{"formula": "BaPd2Ge2", "sg": "Cmcm", "xc": "r2SCAN", "volume-specific absorption cross-section σ_abs/V of a small sphere in H₂O (400–700 nm) [μm²/μm³]": 20, "volume-specific absorption cross-section σ_abs/V of a small sphere in H₂O (700–1350 nm) [μm²/μm³]": 6.5}
{"formula": "Ca2NiAsO6", "sg": "P2_1/m", "xc": "r²SCAN+U", "Néel temperature [K]": 122, "MFA critical temperature T_c [K]": 251, "Weiss temperature θ_W [K]": 188, "magnon band width [meV]": 238, "fastest spin-wave speed [km s⁻¹]": 25, "lowest magnon propagation speed [km s⁻¹]": 9.4}
{"formula": "Ti4MoCo3", "sg": "P4/mmm", "xc": "PET-OMat-S (machine-learned potential)", "isotropic shear modulus μ (Hill approximation) [GPa]": 52.44, "Hill Young's modulus E_H [GPa]": 141.9, "elastic tensor component C11 [GPa]": 235.4, "elastic tensor component C12 [GPa]": 154.0, "elastic tensor component C13 [GPa]": 107.4, "elastic tensor component C33 [GPa]": 243.7}
{"formula": "Na2Mn3Cl8", "sg": "C2/m", "xc": "r²SCAN+U", "energy above the convex hull [meV/atom]": 6, "ρ [g/cm^3]": 2.60}
{"formula": "SrCu2Sn2", "sg": "C2/m", "xc": "r2SCAN", "ħω_p (intraband, unscreened) [eV]": 4.94, "minimum unscreened plasma energy over polarizations [eV]": 4.15, "lowest-energy plasmon [eV]": 12.57, "solar-weighted absorptance of an optically thick sample [%]": 46, "daylight transmission at 10 nm thickness [%]": 28, "spectral width of the hyperbolic regime [eV]": 0.00}
{"formula": "Rb6AlSb3", "sg": "P2_1/m", "xc": "HSE06 + SOC", "thermopower S (undoped, T = 600 K) [μV/K]": -617, "thermopower S (undoped, T = 900 K) [μV/K]": -458}
{"formula": "YScSb", "sg": "I4/mmm", "xc": "r²SCAN+rVV10", "magnetic polarization J [T]": 0.21, "Fermi-level spin polarization [%]": -3}
{"formula": "SrScS2", "sg": "Imma", "case": "P-1 atomic arrangement", "xc": "PBEsol", "volume [Å^3/atom]": 21}